Computed values

Na2PtS2 (Immm) / GAM / volume per atom: 20.7 Å^3/atom
Tb3In5S12 (#11) / r2SCAN shifted to the HSE06 gap / principal refractive index at 589 nm (axis inclined 30° to c): 2.79 / RI at 589 nm (along b): 2.81 / 589 nm refractive index along an indicatrix axis inclined at 24° to a: 2.89
ordered Ge0.3125Si0.6875 (#1), (001) surface, top layer Ge, then Si, Ge and Ge, from the bulk band edges / HSE06 / surface electron affinity (EA): 3.84 eV
Sr4CaO5 (I4/m) / r2SCAN / average vibrational frequency of the strontium atoms: 149 1/cm / average vibrational frequency of the calcium atoms: 205 1/cm / average vibrational frequency of the oxygen atoms: 306 1/cm
Cu3Cr4O12 (#204) / r2SCAN+U / magnitude of C_Q(Cr): 14.9 MHz / highest ν_NQR(Cr): 8.27 MHz / V_zz(O): -10.4 ×10²¹ V/m² / EFG asymmetry parameter η at the O site: 0.50 / magnitude of C_Q(O): 6.44 MHz / highest ν_NQR(O): 1.85 MHz
SrTaO3 (#127) / r2SCAN / optical absorption per unit volume of a small spherical particle in water between 400 and 700 nm: 31 μm²/μm³ / optical absorption per unit volume of a small spherical particle in water between 700 and 1350 nm: 37 μm²/μm³
Te2Se (#186), input geometry: Cmc2_1, No. 36 / r2SCAN+D3(BJ) / energy per atom referenced to the P63mc structure: 0.00 meV atom⁻¹
InGaHfCl6 (P312) / HSE06 / calculated smallest direct gap: 3.75 eV / calculated band gap in the presence of spin-orbit coupling: 3.51 eV / calculated minimum vertical band gap in the presence of SOC: 3.69 eV
Zr3Ni2 (#71) / r2SCAN / resistivity–mean free path product along the worst axis: 18.8 ×10⁻¹⁶ Ω m²
KCuO2(110) (Cmcm) grown on CsO(011) (Immm) / r2SCAN+rVV10 / ideal work of separation: 0.343 J m-2 / smallest cross-interface atomic separation: 2.79 Å / interface dipole: 0.895 eV
CdAl4P4Te (R3m) / HSE06 / E_f: -0.61 eV/atom
Pd2AuAgSn (#156) / PBEsol / lowest zone-center optical phonon frequency (negative if imaginary): 76.68 1/cm
P21/m Bi2In4S9(001) on F-43m TbNiSb(110) / r2SCAN+rVV10 with HSE06 band edges (remark: 4f levels left out) / valence band offset E_v(film) − E_v(substrate): -1.49 eV / conduction band offset E_c(film) − E_c(substrate): 0.372 eV
V6Mo (#148), biaxial ε_∥ = +3%, (0001) plane / HSE06 / calculated energy gap: 0.00 eV
RbScC2O6 (#148) / r2SCAN+D3(BJ)-ATM / mean high-frequency relative permittivity: 2.762 / static refractive index n(0) averaged over directions: 1.662 / Δn (n_e − n_o): -0.246
La3Ag7Si4 (#12) / r2SCAN / optical absorption per unit volume of a small spherical particle in water between 400 and 700 nm: 17 μm²/μm³ / optical absorption per unit volume of a small spherical particle in water between 700 and 1350 nm: 5.4 μm²/μm³
ScB12(111) (Fm-3m) grown on TaNi2(110) (I4/mmm) / r2SCAN+rVV10 / smallest cross-interface atomic separation: 2.03 Å
Rb4AuI2Cl (#10) / r2SCAN+rVV10 / convex hull distance ΔE_hull: 42 meV atom⁻¹ / cohesive energy (E_coh): 2.87 eV/atom / mass per unit volume: 4.01 g/cc / formation energy with SOC: -1.424 eV/atom
RuRh7 (#225), lattice fixed to that of RuPt7 / PBEsol (remark: doubtful) / density of electronic states g(E) within roughly 0.2 eV on either side of the Fermi level: 1.490 states/eV per atom
CaMgTi2O6 (R3) / r2SCAN / dominant Raman mode frequency: 342 1/cm / percentage contribution of the strongest mode to the total integrated Raman intensity: 14 / Raman scattering efficiency S of the strongest mode: 110 ×10⁻⁹ per cm per sr / total Raman scattering efficiency: 830 ×10⁻⁹ per cm per sr / average electronic dielectric constant: 4.42
BaNd2S4 (#62) / r2SCAN+rVV10 / shear modulus μ: 27.7 GPa / modulus of elasticity: 69.3 GPa / Poisson's ratio ν: 0.25 / mass per unit volume: 4.92 g/cc / bulk modulus: 38.9 GPa / Ranganathan–Ostoja-Starzewski anisotropy index: 1.3 [lab value: density 4.83 g/cm³ (CaFe2O4 type, X-ray density)]
Hf3Pt12Cu (#123) / r2SCAN / Hf 5d electron count per atom (filled states): 2.9 / occupied Hf 5d band centre relative to E_F: -3.95 eV / Pt 5d electron count per atom (filled states): 8.9 / occupied Pt 5d band centre relative to E_F: -3.62 eV / Cu 3d electron count per atom (filled states): 9.8 / occupied Cu 3d band centre relative to E_F: -1.94 eV
Hf2Au3 (P4/nmm) / r2SCAN / Bader volume averaged over Hf sites: 14.8 Å³ / Bader volume averaged over Au sites: 21.3 Å³
BaRhIrSn2 (#129) / r2SCAN / K_0: 99 GPa